[QSGW with the vertex] famatinite In0.25Ga0.75As: vertex-corrected QSGW band gap = 1.25 eV, vertex-corrected QSGW direct band gap = 1.25 eV; vs experimental value: In0.25Ga0.75As (alloy, F-43m): band gap = 1.18 eV (film, strained on GaAs, optical measurement)
[r²SCAN+U] AgPd7O12 [P2/m]: bulk modulus B = 180 GPa
[r2SCAN meta-GGA] monoclinic Au2InSr2 [#15]: bare intraband plasma frequency ħω_p = 3.32 eV, smallest principal value of unscreened ħω_p = 3.06 eV, energy of the lowest plasmon mode = 8.78 eV, plasmonic figure of merit −ε′/ε″ at 633 nm = 0.98, absorptance averaged over the solar spectrum in the opaque limit = 34 %, VLT (10 nm film) = 40 %
[r²SCAN with spin–orbit coupling] tetragonal CrMgRu2 [#123]: orbital moment of Cr for c-axis magnetisation = 0.008 μB